First-principles data

- Cs4AgGaTe4 (I222): r2SCAN meta-GGA density 4.54 g/cm³, energy above competing phases -2 meV/atom, cohesive energy 2.77 eV/atom
- ordered LiIn$_{0.5}$Ga$_{0.5}$Sn (P$\bar{4}$m2, No. 115): r2SCAN meta-GGA density 5.13 g/cm³, cohesive energy 2.75 eV/atom, states at Fermi level 0.04 per eV per atom
- C40 VSi$_{2}$ (P6$_{4}$22, No. 181): r2SCAN meta-GGA density 4.75 g/cm³, energy above competing phases -115 meV/atom, cohesive energy 5.13 eV/atom, states at Fermi level 0.52 per eV per atom; vs experiment: density 4.63 g/cm³ (C40)
- NaYCu$_{2}$O$_{4}$ (P4/mmm, No. 123): DFT (PBEsol) density 5.50 g/cm³, states at Fermi level 0.19 per eV per atom
- LiNb$_{2}$B$_{6}$H$_{2}$ (Amm2, No. 38), no spin: r2SCAN meta-GGA density 4.23 g/cm³, cohesive energy 5.60 eV/atom, states at Fermi level 0.29 per eV per atom
- SrPtAl (Pnma): r2SCAN meta-GGA density 7.55 g/cm³, energy above competing phases 56 meV/atom, cohesive energy 4.58 eV/atom, states at Fermi level 0.48 per eV per atom
- RbNa$_{2}$Cd$_{3}$As$_{3}$ (P6$_{3}$/mcm, No. 193): r2SCAN meta-GGA density 4.61 g/cm³, energy above competing phases 82 meV/atom, cohesive energy 2.07 eV/atom
- β-ThCl$_{4}$: r2SCAN meta-GGA density 4.48 g/cm³, energy above competing phases 10 meV/atom, cohesive energy 4.74 eV/atom; vs experiment: density 4.59 g/cm³ (tetragonal, 298 K), cohesive energy 4.75 eV per atom (heats of formation)